Simulation summary

Formula, Symmetry, Method, Result
α-Sn, Fd-3m, GFN1-xTB (tight binding), volume of the conventional unit cell (8 atoms) 275.5 Å³
cubic Cd3Te2Cl2, #199, HSE06, volume of the conventional unit cell (28 atoms) 865.9 Å³
Heusler NbCo2Al, #225, SOGGA, volume of the conventional unit cell (16 atoms) 203.3 Å³
tetragonal Sc3AuO, #127, r2SCAN, volume of the conventional unit cell (Z = 2) 165.4 Å³
rhombohedral GaBAs2, #160, r2SCAN, "volume of the conventional unit cell (hexagonal axes, 24 atoms) 434.9 Å³; volume per atom 18.12 Å³"
tetragonal AgNaHI, #99, SevenNet-l3i5+D3(BJ) (machine-learned potential), volume of the conventional unit cell (4 atoms) 93.95 Å³
TaNb2N5, Cmc21, PET-OMat-S (machine-learned potential), volume of the conventional unit cell (32 atoms) 422.3 Å³
cubic Mg8Rh4B, #227, r2SCAN, volume of the conventional unit cell 1793 Å³; number of formula units Z 8
tetragonal Ti4NbAu3, #123, r2SCAN, volume of the conventional unit cell (Z = 1) 137.5 Å³; volume per atom 17.19 Å³
tetragonal TaZrN, #129, r2SCAN, volume of the conventional unit cell (6 atoms) 88.85 Å³
trigonal TaInPI, #156, rev-vdW-DF2, volume of the conventional unit cell (Z = 1) 104.4 Å³
monoclinic TiPt3Ag2, #10, r²SCAN+SOC, volume of the conventional unit cell (6 atoms) 94.21 Å³
orthorhombic Ba3Pb2(BO3)3Br, #20, r²SCAN+rVV10, volume of the conventional unit cell 1193 Å³; number of atoms in the cell 72
rhombohedral dibismuth tritelluride, #166, PBE+D3(BJ), volume of the conventional unit cell (hexagonal axes) 504.4 Å³; number of formula units Z 3
monoclinic ZrTiS6, #6, PET-OMat-S+D3(BJ) (machine-learned potential), volume of the conventional unit cell 151.5 Å³; number of formula units Z 1
trigonal CaInVF6, #149, PBEsol, volume of the conventional unit cell 155.3 Å³; number of formula units Z 1
ZrZn, Pm-3m, optB88-vdW, volume of the conventional unit cell 37.46 Å³; number of formula units Z 1
rhombohedral Rb3LuCl6, #148, MS1, "volume of the conventional unit cell (hexagonal axes, Z = 3) 1068 Å³; volume per atom 35.60 Å³"
monoclinic La6Te4SO, #12, r2SCAN, volume of the conventional unit cell (Z = 2) 707.0 Å³
rhombohedral ordered AlP0.5Sb0.5, #160, PBE, volume of the conventional unit cell (hexagonal axes) 302.7 Å³; number of atoms in the cell 12; volume per atom 25.23 Å³
tetragonal Ag2HgGeS4, #121, optPBE-vdW, volume of the conventional unit cell (16 atoms) 386.9 Å³
triclinic Tl4TiS4, #2, r²SCAN+rVV10, volume of the conventional unit cell (18 atoms) 509.4 Å³; volume per atom 28.30 Å³
orthorhombic Sc3CoC4, #71, SevenNet-0 (machine-learned potential), volume of the conventional unit cell 178.9 Å³; number of atoms in the cell 16
tetragonal indium monoantimonide, #129, OFR2, volume of the conventional unit cell (4 atoms) 113.0 Å³
half-Heusler HfPtGe, F-43m, r2SCAN, volume of the conventional unit cell 230.1 Å³; number of atoms in the cell 12
orthorhombic Ba3CaZn3, #63, r2SCAN, volume of the conventional unit cell 1026 Å³; number of atoms in the cell 28; volume per atom 36.65 Å³
Nb3VTe8, P-6m2, r²SCAN+rVV10, volume of the conventional unit cell 324.7 Å³; number of formula units Z 1
rocksalt plutonium monosulphide, -, PBE, volume of the conventional unit cell (8 atoms) 178.1 Å³
monoclinic MoRuCoPtSi8, #10, PBE, volume of the conventional unit cell (12 atoms) 180.8 Å³
tetragonal CoAl2, #123, r2SCAN, volume of the conventional unit cell (3 atoms) 43.86 Å³; volume per atom 14.62 Å³
tetragonal Cd8Pb, #139, r2SCAN, volume of the conventional unit cell 413.4 Å³; number of atoms in the cell 18
orthorhombic Zr4N3, #65, HSE06, volume of the conventional unit cell (14 atoms) 191.0 Å³